Calculated properties

crystal & space group & theory & result \\
\hline
orthorhombic Ge$_4$HfSc(100) surface & No. 38 & r²SCAN & electron work function 4.47 eV \\
rhombohedral Al$_2$Cl$_8$KTl & No. 148 & r²SCAN+rVV10 & 3p-projected electron count per K site in the occupied bands 6.0; occupied K 3p band centre relative to the VBM -11.11 eV; 6s-projected electron count per Tl site in the occupied bands 2.0; occupied Tl 6s band centre relative to the VBM -2.24 eV; 6p-projected electron count per Tl site in the occupied bands 0.6; 3p-projected electron count per Al site in the occupied bands 1.5 \\
monoclinic CeK$_3$P$_2$S$_8$ & No. 14 & r²SCAN+rVV10 shifted to the HSE06 gap & refractive index extrapolated to infinite wavelength 1.94; high-frequency relative permittivity 3.78; RI at 589 nm 1.98; zero-frequency electronic birefringence Δn(0) 0.018; refractive-index anisotropy at 589 nm 0.022; Abbe number V$_d$ 34 \\
orthorhombic sodium pentasulfide (Na$_2$S$_5$) & No. 62 & r²SCAN + spin-orbit coupling & thermopower S (undoped, T = 900 K) -173 μV K⁻¹ \\